Simulation summary

## AuZn3Zr4 in #123
HSE results
mean density of states in a window of roughly ±0.2 eV centred on EF: 0.460 states/eV per atom

## Al3Pt2RhZr3 in #189
r²SCAN results
ħω_p (intraband, unscreened): 3.62 eV
lowest of the three principal unscreened plasma energies: 1.97 eV
position of the lowest plasmon resonance: 7.03 eV
solar energy absorption of an opaque layer: 45 %
visible light transmittance of a 10 nm film: 19 %
hyperbolic bandwidth: 0.00 eV

## ordered RbMg0.5Cd0.5As in #115
LDA results
single-crystal elastic constant C13: 15.36 GPa
single-crystal elastic constant C33: 38.72 GPa
single-crystal elastic constant C44: 6.57 GPa
Poisson's ratio (Voigt–Reuss–Hill average): 0.282
longitudinal sound velocity vl (polycrystalline): 3.181 km s⁻¹
S-wave velocity of the polycrystalline material: 1.753 km s⁻¹

## O6PScSr2 in #139, same cell size and shape as Sr2ScSbO6
GGA-PBEsol results
lowest optical phonon frequency at Γ (imaginary shown as negative): -129.2 cm⁻¹
mean clamped-ion dielectric constant: 4.566
n_avg (long-wavelength limit, mean over directions): 2.137
birefringence Δn (ne − no): -0.005

## ordered Mg0.8Zn0.2Ag in #123, (110) surface, 9.2 Å thin film
HSE results
calculated energy gap: 0.00 eV

## CeFr2I6Li in #225
r²SCAN+U results
electron band mass: 31.00 m_e

## SrRh2SnAs in P4/nmm
r²SCAN results
plasma energy: 3.68 eV
root-mean-square Fermi velocity: 4.04 ×10⁵ m/s
λ × ρ0: 15.6 ×10⁻¹⁶ Ω m²
smallest intraband plasma frequency: 2.78 eV
largest intraband plasma frequency: 4.05 eV
resistivity scaling figure of merit ρλ for the best axis: 13.0 ×10⁻¹⁶ Ω m²

## HfO2 in Pca21, Si on Hf's site next to interstitial O
HSE results
remark: some electrons of Si_Hf–O_i(-4) may be the host's own; shallow levels aren't counted
lowest stable charge state q_min: -4 e